Calculated properties

## TiBi2 (Fddd, #70)
r2SCAN with the coupling to phonons results
r2SCAN Sommerfeld coefficient: 3.83 mJ/(mol K²)